{"compound": "tetragonal Y₂PtAu₃Al₄", "space_group": "P-4m2", "method": "r2SCAN", "spectral reflectance R(λ) at 450 nm [%]": 43, "spectral reflectance R(λ) at 550 nm [%]": 52, "spectral reflectance R(λ) at 633 nm [%]": 59, "spectral reflectance R(λ) at 650 nm [%]": 60}
{"compound": "(11-20)-oriented rhombohedral HfNi₆InGa₆ surface", "space_group": "R-3m", "method": "r2SCAN", "remark": "on the HfNi2InGa2 side of (11−20), C next to Hf, H to Hf and Ni", "activation barrier Ea for dissociative adsorption of CH₄(g) calculated with the r2SCAN functional [eV]": 0.32, "dissociation barrier of adsorbed CH₄ (r2SCAN) [eV]": 0.64, "r2SCAN saddle-point energy for CH₄ dissociation [eV]": 0.32, "EFS(CH₄ dissociation, adjacent fragments, r²SCAN) [eV]": -0.24}
{"compound": "orthorhombic CoNiPd₄Si₃", "space_group": "Amm2", "system": "double counting: fixed, bands: pbesol, kelvin: 600", "method": "PBEsol+DMFT at 600 K with a fixed double counting", "magnetic-ion contribution to the states at the poorer edge of the DMFT gap (0 if there is no gap or a wide band sets it) [%]": 0.00}
{"compound": "tetragonal Sc₂MnRuCo₄C₂", "space_group": "I4/mmm", "method": "PET-OMat-S (machine-learned potential)", "formation energy [eV atom⁻¹]": -0.3}
{"compound": "orthorhombic MgCdPb₂O₄", "space_group": "Pmm2", "method": "LDA", "effective mass of electrons [mₑ]": 0.68}
{"compound": "cubic InGa₃N₄", "space_group": "P-43m", "system": "N monovacancy (V_N)", "method": "r2SCAN with HSE06 band edges", "unpaired-spin count for q = +3": 0.00, "unpaired-spin count for q = +2": 1, "unpaired-spin count for q = +1": 0.00}
{"compound": "tetragonal ZrNb₄Mn₅", "space_group": "P4/mmm", "method": "r2SCAN", "bare intraband plasma frequency ħω_p [eV]": 3.98, "minimum Drude plasma frequency over polarization directions [eV]": 1.95, "energy of the lowest plasmon mode [eV]": 19.77, "solar absorptance αs (opaque) [%]": 40, "T_vis of a 10 nm film [%]": 15, "spectral width of the indefinite-permittivity range [eV]": 0.00}
{"compound": "orthorhombic ThCu₃Al₂", "space_group": "Cmmm", "method": "r2SCAN", "bare intraband plasma frequency ħω_p [eV]": 4.27, "minimum Drude plasma frequency over polarization directions [eV]": 4.04, "energy of the lowest plasmon mode [eV]": 14.95, "localized surface plasmon resonance quality factor −ε1/ε2 at 633 nm": 0.08, "solar absorptance αs (opaque) [%]": 39, "T_vis of a 10 nm film [%]": 18}